{"compound": "In0.625Al0.0625Ga0.3125As0.8125P0.1875/InP on InP(110)", "method": "HSE06+SOC", "electron barrier from the first layer into the second [eV]": 0.232, "hole barrier from the first layer into the second [eV]": 0.346, "theoretical first layer's gap [eV]": 0.807, "theoretical second layer's gap [eV]": 1.38}
{"compound": "CdS0.375Se0.5625Te0.0625/ZnTe heterojunction grown on ZnTe(001)", "method": "HSE06+SOC", "electron barrier from the first layer into the second [eV]": 1.34, "hole barrier from the first layer into the second [eV]": -0.777, "theoretical first layer's gap [eV]": 1.43, "theoretical second layer's gap [eV]": 1.99}
{"compound": "In0.6875Al0.3125P/In0.9375Al0.0625P on InP(110)", "method": "HSE06+SOC", "electron barrier from the first layer into the second [eV]": -0.215, "hole barrier from the first layer into the second [eV]": -0.030, "theoretical first layer's gap [eV]": 1.712, "theoretical second layer's gap [eV]": 1.468}
{"compound": "Pb0.5Ba0.5SnO3/SrZrO3 heterojunction grown on SrZrO3(001)", "method": "a dielectric-dependent hybrid+SOC", "remark": "this method failed a lab check: barrier for electrons", "electron barrier from the first layer into the second [eV]": 2.54}
{"compound": "Si0.65625Ge0.21875Sn0.125/Ge heterojunction grown on Si0.65625Ge0.21875Sn0.125(001)", "method": "HSE06+SOC", "electron barrier from the first layer into the second [eV]": 0.287, "hole barrier from the first layer into the second [eV]": -0.374, "theoretical first layer's gap [eV]": 0.797, "theoretical second layer's gap [eV]": 0.710}
{"compound": "β-In0.5Al1.5O3/β-AlGa0.5In0.5O3 heterojunction grown on β-In0.5Al1.5O3(001)", "method": "a dielectric-dependent hybrid+SOC", "electron barrier from the first layer into the second [eV]": -0.654, "theoretical first layer's gap [eV]": 6.105, "theoretical second layer's gap [eV]": 5.141}
{"compound": "Si/Si0.28125Ge0.71875 on Si0.5Ge0.5(001)", "method": "HSE06+SOC", "electron barrier from the first layer into the second [eV]": 0.572, "hole barrier from the first layer into the second [eV]": -0.495, "theoretical first layer's gap [eV]": 0.793, "theoretical second layer's gap [eV]": 0.870}
{"compound": "CdSe0.0625S0.9375/Mg0.4375Cd0.5625S heterojunction grown on CdSe0.0625S0.9375(001)", "method": "HSE06+SOC", "electron barrier from the first layer into the second [eV]": 0.550, "hole barrier from the first layer into the second [eV]": 0.309, "theoretical first layer's gap [eV]": 2.037, "theoretical second layer's gap [eV]": 2.895}